First-principles data

Task: estimate the r2SCAN result for a (20-1)-oriented surface of CaO6V2 in C2/m (top layer O, then V, from the bulk band edges).
Answer: surface IP 8.9 eV

Task: estimate the HSE06 result for a (110)-oriented surface of Mg2O8Ti3 in C2/m (top layer O, then O and MgTi, from the bulk band edges).
Answer: surface IP 7.9 eV

Task: estimate the r²SCAN+U result for a (10-11)-oriented surface of B4CeO12Sc3 in R32 (top layer 2 O, then Sc, from the bulk band edges).
Answer: surface IP 5.2 eV

Task: estimate the r²SCAN+rVV10 result for a (331)-oriented surface of vacancy-ordered double perovskite Cl6Cs2Te in Fm-3m (top layer 2 Cl (out of CsCl3), then CsCl (out of CsCl3) and Te, from the bulk band edges).
Answer: surface IP 6.5 eV

Task: estimate the HSE06 result for a (100)-oriented surface of orthorhombic CaMnO3 (top layer 2 O, then Ca, from the bulk band edges).
Answer: surface IP 7.6 eV

Task: estimate the HISS+SOC result for a (11-20)-oriented surface of RbScTe2 in P6_3/mmc (thickness t = 10.6 Å).
Answer: surface IP 4.6 eV

Q: What does r2SCAN give for the (10-14) surface of Cu2GaAlO4 in R-3m?
A: The surface IP is 4.8 eV.

Q: What does PBEsol give for a (11-20)-oriented surface of ordered Cd0.8Zn0.2S0.8Se0.2 in R3m (thickness t = 6.1 Å)?
A: The surface IP is 5.8 eV.